Compound; Symmetry; Case; Method; Remark; Result
(110) Cu2 O4 Sc1 surface; I41/a, no. 88; terminated by O over Sc, from the bulk band edges; r²SCAN; -; surface ionisation energy 6.03 eV
alpha-quartz SiO2; -; nearest-neighbor B_Si–Na_i pair; PBE0; "the host may rearrange around B_Si–Na_i(-2); some electrons of B_Si–Na_i(-2) may be the host's own"; (0/2-) CTL above the VBM 7.86 eV
As1 Ca1 S1 Y1; R3m, no. 160; -; r²SCAN; -; "principal component of the electric field gradient at the arsenic site 2.03 ×10²¹ V/m²; quadrupole asymmetry parameter for arsenic 0.00; As quadrupolar coupling magnitude 15.3 MHz; highest As NQR frequency 7.63 MHz; principal component of the electric field gradient at the sulfur site -1.30 ×10²¹ V/m²; quadrupole asymmetry parameter for sulfur 0.00"
(101) Fe1 Ga1 surface; P4/mmm, no. 123; -; PET-MAD, on structures that it relaxed and DFT didn't; on (101), next to Fe and Ga; "energy barrier for dissociating gaseous H2 on the surface from a machine learning force field (MLFF), with structures optimised by the same model 0.06 eV; MLIP transition-state energy for H2 dissociation on MLIP-relaxed structures 0.06 eV"